With GGA-PBEsol, we obtain for trigonal Al₆P₂As₃Sb [P3m1] a unit cell volume (Z = 1) of 275.6 Å³. With vdW-DF-cx, we obtain for Sr2AlVO6 [Fm-3m] a unit cell volume (40 atoms) of 438.9 Å³. With GGA-PBEsol, we obtain for monoclinic CaAsO₂Cl [P2₁/m] a unit-cell volume (10 atoms) of 175.0 Å³ and a volume per atom of 17.50 Å³. With LDA, we obtain for tetragonal LaRhTl₄Si₂ [P4/mmm] a volume of the unit cell of 179.7 Å³, a number of formula units Z of 1 and a volume per atom of 22.46 Å³. Calculations on triclinic Cs₃Mg(PH₂)₂(PO₄) [P1̄] with r²SCAN yield a volume of the conventional unit cell (Z = 2) of 675.9 Å³. With GGA-PBEsol, we obtain for rhombohedral Nb₂W₂Mo₃ [R3m] a unit cell volume (hexagonal axes, 21 atoms) of 345.2 Å³. Calculations on monoclinic Mg₂Zn₂STe₂Se [Pm] with PET-MAD-S 1.6 (machine-learned potential) yield a cell volume of 212.9 Å³ and a number of atoms in the cell of 8. Calculations on cubic RhIn₂ [Fm3̄m] with PET-MAD-S 1.6 (machine-learned potential) yield a unit cell volume (Z = 4) of 253.4 Å³. With GGA-PBE, we obtain for Cs3BO3 [P63/m] a cell volume of 432.0 Å³ and a number of atoms in the cell of 14. With HSE06+D3, we obtain for rhombohedral YSbO₃ [R3̄] a unit-cell volume (hexagonal axes, Z = 6) of 514.2 Å³ and a volume per atom of 17.14 Å³. Calculations on tetragonal BeHg₃Te₄ [P4̄m2] with r²SCAN yield a volume of the unit cell of 255.7 Å³, a number of atoms in the cell of 8 and a volume per atom of 31.97 Å³. Calculations on hexagonal Al₂NP [P6̄m2] with LDA yield a cell volume (Z = 1) of 76.33 Å³ and a volume per atom of 19.08 Å³. With GGA-PBE, we obtain for orthorhombic HfTaB₄ [Pmmm] a volume of the unit cell of 57.46 Å³ and a number of formula units Z of 1. Calculations on tetragonal HfTiZn [P4/nmm] with vdW-DF3-opt2 yield a volume of the conventional unit cell of 104.8 Å³, a number of formula units Z of 2 and a volume per atom of 17.47 Å³. With r²SCAN, we obtain for monoclinic La₂NiSn₃ [Cm] a volume of the conventional unit cell (Z = 2) of 310.6 Å³ and a volume per atom of 25.88 Å³. With r²SCAN, we obtain for orthorhombic Ti₃PdSb₇ [Pnma] a conventional cell volume (44 atoms) of 953.9 Å³. With r²SCAN, we obtain for tetragonal KCu₄S₃ [P4/mmm] a volume of the unit cell of 138.3 Å³ and a number of atoms in the cell of 8. With r²SCAN, we obtain for orthorhombic PdAuBi₈ [C222] a unit-cell volume of 585.2 Å³ and a number of formula units Z of 2. With GGA-PBEsol, we obtain for cubic calcium boride [Pm3̄m] a unit cell volume of 70.43 Å³ and a number of formula units Z of 1. With GGA-PBEsol, we obtain for hexagonal niobium(II) sulfide [P6̄m2] a conventional cell volume of 30.34 Å³ and a number of atoms in the cell of 2. Calculations on orthorhombic Sn₃SiGe₄ [Amm2] with N12 yield a volume of the conventional unit cell of 427.8 Å³, a number of formula units Z of 2 and a volume per atom of 26.74 Å³. With SevenNet-0 (machine-learned potential), we obtain for orthorhombic Pd₂As [Cmc2₁] (remark: doubtful: it relaxed to a cell whose proportions differ from the given one's by over 8%) a volume of the unit cell (Z = 8) of 387.2 Å³. Calculations on monoclinic Zr₅NbC₆ [C2/m] with r²SCAN yield a unit cell volume of 305.3 Å³ and a number of formula units Z of 2. Calculations on tetragonal BaSr₂Ti₃O₉ [P4/mmm] with GGA-PBEsol yield a unit-cell volume (15 atoms) of 180.1 Å³ and a volume per atom of 12.01 Å³. With PET-OMat-S (machine-learned potential), we obtain for B2Al3P5 [R3m] a unit cell volume (hexagonal axes, Z = 3) of 514.5 Å³. Calculations on tetragonal Fe₂GeO₅ [I4₁/amd] with r²SCAN+U yield a volume of the conventional unit cell (32 atoms) of 386.9 Å³ and a volume per atom of 12.09 Å³. Calculations on Pb2HfNbS6 [Pmm2] with PET-OMat-S (machine-learned potential) yield a unit cell volume (Z = 1) of 256.2 Å³ and a volume per atom of 25.62 Å³. With r²SCAN, we obtain for SmAgO2 [R-3m] a volume of the conventional unit cell (hexagonal axes) of 212.6 Å³ and a number of formula units Z of 3. Calculations on TiPtSi [F-43m] with AM05 yield a cell volume V of 199.3 Å³ and a number of formula units Z of 4. With optB88-vdW, we obtain for BaSrNiSbO6 [F-43m] a cell volume (40 atoms) of 522.9 Å³. With r²SCAN+rVV10, we obtain for Li2SnPoO6 [R3] a cell volume V (hexagonal axes, 30 atoms) of 327.0 Å³ and a volume per atom of 10.90 Å³. With r²SCAN, we obtain for monoclinic V₄Cr₂Ga₃C₃ [C2/c] a unit cell volume of 562.6 Å³ and a number of formula units Z of 4.